DFT results

## Y4GeO8 [Pnma], (110) surface, ending in O over YO, O and 2 O, from the bulk band edges
r²SCAN results
valence band maximum below the vacuum level: 6.2 eV

## ErCd [Pm-3m]
r²SCAN results
single-axis rms displacement u_rms (Er, 298 K): 0.102 Å
single-axis rms displacement u_rms (Cd, 298 K): 0.119 Å

## thallium indium titanium fluoride (TlInTiF6) [Cm, monoclinic]
r²SCAN results
computed largest energy gap near the Fermi level: 2.639 eV
computed HOMO-LUMO gap: 2.639 eV

## K2PuCl5 [Pnma]
r2SCAN+rVV10 results
enthalpy of formation: -2.5 eV/atom

## C4H14I6N2Pb [P21/c, monoclinic]
r2SCAN+rVV10 results
mh* (∥ b): 0.57 m0
hole mass 3° off the c-axis: 0.64 m0
effective mass of holes at 3° to the bc-plane normal: 2.0 m0

## lithium palladium oxide (Li2PdO2) [Immm, orthorhombic]
r²SCAN results
highest polar longitudinal optical phonon frequency: 675 cm-1

## Ta3Ru4Zn [P4/mmm]
r²SCAN results
density of electronic states at εF: 0.46 per eV per atom

## lutetium zirconium oxide (Lu2ZrO5) [P1, triclinic]
r²SCAN results
enthalpy of formation: -3.8 eV/atom

## Pd3Pt4In2 intermetallic [C2/m, monoclinic]
r²SCAN results
number of 5p electrons per indium atom in filled states: 2.1
normalized first moment of the occupied In 5p projected density of states about EF: -4.18 eV

## scandium vanadium oxide (Sc3VO6) [R-3, rhombohedral]
r2SCAN+U results
magnetic moment: 0.2 Bohr magnetons per atom

## Li2CuAl2 intermetallic [R-3m, rhombohedral]
r²SCAN results
Fermi-level DOS projected onto Cu 3d orbitals (per eV per Cu atom): 0.039
Fermi-level DOS projected onto Al 3p orbitals (per eV per Al atom): 0.26

## Cs2TeF7 [C2/c, monoclinic]
r²SCAN results
conduction-band effective mass: 12.00 m0